Formula & Symmetry & Case & Functional & Remark & Work function [eV] \\
\hline
tetragonal Os2ReZr6 & I4/mcm, no. 140 & (211) facet & DFT (r2SCAN) & - & 3.51 \\
Heusler Ni2MnGe & Fm-3m & (111) surface, ending in Mn over Ni & DFT (r2SCAN) & - & 3.57 \\
orthorhombic FeMn3Ta4 & Pmmm, no. 47 & (001) facet, TaFe-terminated, with TaMn beneath & DFT (r2SCAN) & - & 4.64 \\
CoIr2Te6 & C2/m & (201) surface & DFT (r2SCAN) & - & 5.07 \\
tetragonal MnNdGeH & P4/nmm, no. 129 & (001) facet, terminated by 2 H, with Nd beneath & DFT (r2SCAN) & - & 5.25 \\
orthorhombic NiCrAs2 & Pnnm, no. 58 & (100) facet, As-terminated, with CrNi, As, As, CrNi, As, As, CrNi, As and As beneath & DFT (r2SCAN) & - & 4.86 \\
orthorhombic VAg3Se2S2 & Cmm2, no. 35 & (201) facet, V-terminated, with 2 S beneath & r²SCAN+rVV10 & - & 4.91 \\
orthorhombic MnHfB4 & Cmmm, no. 65 & (131) facet & DFT (r2SCAN) & - & 4.49 \\
Ti4C2GeSn & P-6m2 & (11-20) surface, 6.2 Å film & DFT (r2SCAN) & - & 3.49 \\
tetragonal PdMgLaGe2 & I-4m2, no. 119 & (103) facet, Pd-terminated, with Ge beneath & DFT (r2SCAN) & - & 3.89 \\
tetragonal Cu3Se2 & P-42_1m, no. 113 & (110) facet, terminated by a half-occupied layer of Cu, with Cu2Se2 beneath & DFT (r2SCAN) & - & 5.25 \\
monoclinic Sc6PS5 & C2/m, no. 12 & (131) facet, Sc6PS5-terminated, with Sc6PS5 beneath & DFT (r2SCAN) & - & 2.79 \\
Zr2VTe6 & - & neutral Te vacancy (next to 2 V and 1 Zr) in a sheet, 27-atom cell & DFT (r2SCAN) & - & 5.21 \\
tetragonal Ir8Nb & I4/mmm, no. 139 & (110) facet, slab thickness = 17.4 Å & HISS & - & 5.25 \\
HfCrFeAl & F-43m & (110) surface, 8.6 Å film & DFT (r2SCAN) & doubtful & 4.37 \\
orthorhombic Hf2ScGe3 & Pnma, no. 62 & (230) facet & DFT (r2SCAN) & - & 4.23 \\
Mn3IrAl & P212121 & (021) surface & DFT (r2SCAN) & - & 3.99 \\
rhombohedral Pd17Ba2 & R-3m, no. 166 & (01-12) facet & DFT (r2SCAN) & - & 4.00 \\
rhombohedral Pd3Mo & R-3m, no. 166 & (11-20) facet, slab thickness = 8.2 Å & DFT (r2SCAN) & - & 4.56 \\
cubic Co4MgTb & F-43m, no. 216 & (100) facet, terminated by 2 Co, with Tb beneath & DFT (r2SCAN) & - & 3.92 \\
hexagonal Zn2Sc & P6_3/mmc, no. 194 & (10-10) facet & DFT (r2SCAN) & - & 3.46 \\
Ba2As & - & (100) film, about 10 Å thick, with Ca for the outermost Ba & DFT (r2SCAN) & - & 1.97 \\
lacunar spinel GaV4S8 & F-43m, no. 216 & (001) facet, slab thickness = 14.3 Å & WC & - & 5.18 \\
Ni2Mo3O8 & P63mc & (10-10) surface & DFT (r2SCAN) & - & 5.17 \\